First-principles data

formula & space group & theory & result & expt. \\
\hline
tetragonal OsTa$_{2}$S$_{2}$ & I4/mmm & r2SCAN+rVV10 & E$_{form}$ -0.6 eV per atom & - \\
rhombohedral K$_{3}$Co(OH)$_{6}$ & R$\bar{3}$c & HSE06 & theoretical band gap 5.1 eV & - \\
ZnSe (zinc selenide) & - & r2SCAN, averaged at 300 K & avg. m$_{h}$* 0.65 m0 & hole mass = 0.6 m_e (zincblende, 300 K) \\
hexagonal RuVN$_{2}$ & P$\bar{6}$m2 & PBE & minimum optical phonon frequency ω$_{min}$ at the Γ point (imaginary modes negative) -159.5 cm⁻¹ & - \\
tetragonal AgYTe$_{2}$ & P$\bar{4}$2$_{1}$m & HSE06 & theoretical minimum direct energy gap 1.52 eV; crystal density 6.29 g/cc; energy relative to the most stable decomposition products -16 meV atom⁻¹ & density = 6.45 g/cm³ (tetragonal, AgGdTe2 type, X-ray) \\
B2 SbIn & - & PBE & DOS near E$_{F}$ (about ±0.2 eV) 0.613 states/eV per atom; average v$_{F}$ 10.66 10⁵ m/s & - \\
trigonal RbAgBi$_{2}$O$_{4}$ & P$\bar{3}$m1 & r²SCAN & E$_{form}$ -1.0 eV per atom & - \\
hexagonal CuAl & P$\bar{6}$m2 & PBE & E$_{form}$ -0.1 eV per atom & CuAl (C2/m): formation enthalpy = -9.8 kcal/mol (298 K) \\
cristobalite-type BPO4 & I-4 & an optimally tuned hybrid & theoretical band gap 11.8 eV & - \\
cubic ScAgSn & F$\bar{4}$3m & SCAN & theoretical band gap 0.0 eV & - \\
GaVF4 & C2/m & r²SCAN & crystal density 4.16 g/cc; energy relative to the most stable decomposition products 140 meV atom⁻¹; E$_{coh}$ 4.53 eV per atom & - \\
Cu2GeTe2Se & Cc & r2SCAN+rVV10 & crystal density 6.00 g/cc; energy relative to the most stable decomposition products 40 meV atom⁻¹; E$_{coh}$ 3.47 eV per atom & - \\
rhombohedral NaPdH$_{2}$ & R$\bar{3}$m & r²SCAN & E$_{form}$ -0.1 eV per atom & - \\
trigonal Li$_{2}$PoF$_{6}$ & P$\bar{3}$1m & HSE06 & theoretical minimum direct energy gap 6.57 eV & - \\
triclinic Lu$_{2}$U$_{3}$O$_{10}$ & P$\bar{1}$ & r²SCAN & largest atomic magnetic moment 1.40 μB; volume magnetization μ$_{0M}$ 0.25 T; magnetic energy difference ΔE = E$_{other}$ − E$_{FM}$ (lowest-energy other order) 3 meV per magnetic atom & - \\
Hg9Te & P21 & r²SCAN & minimum plasma frequency over all directions 1.40 eV; largest principal value of the plasma frequency tensor 3.05 eV; v$_{F}$ (rms) 6.32 10⁵ m/s; electron mean free path–resistivity product λρ_0 63.2 10⁻¹⁶ Ω m²; ρ$_{0λ}$ along the optimal transport axis 42.4 10⁻¹⁶ Ω m²; resistivity × electron MFP, worst axis 136.0 10⁻¹⁶ Ω m² & - \\